Calculated properties

Formula; Symmetry; Functional; Result
Li2 O3 Pb1; C2/c; r2SCAN+rVV10; cell volume (24 atoms) 252.7 Å³
Hf2 Mo1 Ru1; P4/mmm; vdW-DF-cx; unit cell volume (4 atoms) 68.77 Å³